Computed values

r²SCAN run on monoclinic NaTlCrO4 (space group P2_1/m) finished: E above hull = 28 meV per atom, atomization energy per atom = 4.35 eV per atom, density ρ = 4.82 g/cm³, SOC-corrected formation energy = -1.748 eV per atom
r²SCAN+U+rVV10 shifted to the HSE06 gap run on monoclinic ZnMnCl4 (space group P2/m) finished: refractive index at 589 nm normal to the ab plane = 1.84, refractive index n along [010] at λ = 589 nm = 1.89, refractive index n along [100] at λ = 589 nm = 1.89
r²SCAN+rVV10 run on BSi2As (space group I-42d) (remark: doubtful: the gap is so narrow that the bands may be inverted) finished: effective mass of electrons = 0.28 mₑ
r²SCAN run on monoclinic Li2Cd5O5 (space group C2/m) finished: plasma frequency = 1.50 eV, rms Fermi velocity ⟨v_F²⟩^(1/2) = 5.47 ×10⁵ m/s, resistivity–mean free path product (ρλ) = 123 ×10⁻¹⁶ Ω m², smallest intraband plasma frequency = 1.05 eV, plasma frequency along the direction where it is highest = 1.92 eV, resistivity × MFP along the best axis = 81.7 ×10⁻¹⁶ Ω m²